Compound	Space group	Case	Method	Remark	Result
K5Zr2F13	C2/m	-	r²SCAN	-	calculated band gap 7.1 eV
CoAsO4	I4_1md	free carriers (electrons)	r2SCAN+U + SOC	-	Seebeck coefficient at 600 K (doping 1e+18 per cm³) -713 μV/K; Seebeck coefficient at 600 K (doping 1e+19 per cm³) -516 μV/K; Seebeck coefficient at 600 K (doping 1e+20 per cm³) -327 μV/K; Seebeck coefficient at 600 K (doping 1e+21 per cm³) -174 μV/K
HgCd2SeS2	Cmc2_1	-	r2SCAN+rVV10	-	elastic constant (C44) 12.4 GPa; elastic constant (C55) 12.0 GPa; elastic constant (C66) 13.5 GPa
CeCo4B4-type erbium rhodium boride	-	-	r²SCAN	-	unscreened plasma energy of free electrons 3.74 eV; least unscreened plasma energy over polarisations 3.27 eV; lowest plasmon 17.96 eV; plasmonic quality −ε1/ε2 at 633 nm 0.03; sunlight absorbed by an opaque piece 44 %; daylight through a 10 nm film 24 %
BiInS3	P321	-	r2SCAN+rVV10	-	barrier to sliding 0.54 meV/Å²; barrier to sliding, at the harder gap if there are two 0.58 meV/Å²
α-In2Se3 monolayer (tetrahedral In down) in contact with Ir(111)	-	-	r2SCAN+rVV10 with HSE06 band edges	this method failed a lab check: a barrier's change between two contacts, against spectra	electron barrier 0.624 eV; hole barrier 0.913 eV
copper manganese arsenide	Pnma	-	r²SCAN	-	elastic constant (C11) 143 GPa; elastic constant (C12) 50.1 GPa; elastic constant (C13) 69.9 GPa; elastic constant (C22) 157 GPa; elastic constant (C23) 71.1 GPa; elastic constant (C33) 174 GPa
HfZr4Se10	P-3m1	-	r2SCAN+rVV10	-	lowest optical phonon at the zone centre (negative if imaginary) 13.65 cm⁻¹